crystal, space group, system, theory, computed band gap [eV]
K3Ta2As4O12Cl, P-3, -, HSE06, 4.31
LiNbO₂ (lithium niobite), P6₃/mmc, -, G0W0 with spin-orbit coupling, 2.39
HfSnK₂Te₂Se₂, P2/m, -, mBEEF, 0.34
Ni₃Si₄, C2/m, -, SG4, 0.00
Al₄Ga₂N₃As₃, P3m1, -, optB88-vdW, 0.00
ordered TiW₀.₅Mo₀.₅SSe₃, Pmm2, +1% equibiaxial strain in (010), LDA, 0.00
AlAgPdHf, F4̄3m, 20 GPa, HISS+SOC, 0.00
C₃H₇PO₂, P1̄, 1 GPa, HSE06+D3, 5.51